Simulation summary

crystal & symmetry & observed & theory & result \\
\hline
Ba2Bi2OSe4 & C2/m & - & r²SCAN & calculated least direct gap 1.00 eV \\
Ba$_5$(AsO$_4$)$_3$Cl apatite & - & - & HSE & calculated least direct gap 6.16 eV; calculated band gap with spin-orbit coupling 6.15 eV \\
Zn2BeO3 & Cmc21 & - & HSE & calculated least direct gap 3.98 eV \\
C$_{14}$H$_8$N$_2$ & No. 14 & - & r²SCAN+rVV10 & calculated least direct gap 2.51 eV \\
BePo & F-43m & density 7.3 g/cm³ (sphalerite) & HSE06+D3 & calculated least direct gap 2.87 eV; calculated band gap with spin-orbit coupling 1.22 eV; density 7.67 g/cm³; energy above competing phases -86 meV/atom \\
spinel ZnAl$_2$S$_4$ & - & band gap 3.42 eV (spinel) & HSE & calculated least direct gap 3.46 eV; calculated band gap with spin-orbit coupling 3.41 eV \\
BaTe2 & I4/mcm & - & HSE & calculated least direct gap 1.95 eV; calculated band gap with spin-orbit coupling 1.06 eV \\
NaAgSr$_2$Cl$_6$ & No. 146 & - & HSE & calculated least direct gap 5.08 eV; calculated band gap with spin-orbit coupling 5.03 eV \\